Calculations on Sc5AlN6 (Cmmm) with HSE06 hybrid DFT yield a cell volume of 262.5 Å³ and a number of atoms in the cell of 24.
With r2SCANh, we obtain for In3Ga3AsP5 (Pm) a cell volume (24 atoms) of 584.5 Å³.
Calculations on AlCNi3 (Pm-3m) with r2SCAN meta-GGA yield a cell volume of 52.32 Å³ and a number of atoms in the cell of 5.
With DFT-LDA, we obtain for ZrAuGa (P-6m2) a cell volume of 106.0 Å³, a number of atoms in the cell of 6 and a volume per atom of 17.67 Å³.
With OFR2, we obtain for Co2MnGe (Fm-3m) a cell volume (16 atoms) of 181.3 Å³ and a volume per atom of 11.33 Å³.
Calculations on Ti2MnIn (Cmmm) with r2SCAN meta-GGA yield a cell volume of 127.3 Å³, a number of atoms in the cell of 8 and a volume per atom of 15.91 Å³.
With r2SCAN meta-GGA, we obtain for SrAlSiN3 (Cc) a cell volume of 293.3 Å³ and a number of atoms in the cell of 24.
With r2SCAN+rVV10, we obtain for ordered Cs0.75Rb0.25 (R-3m) a cell volume (hexagonal axes) of 1336 Å³, a number of atoms in the cell of 12 and a volume per atom of 111.3 Å³.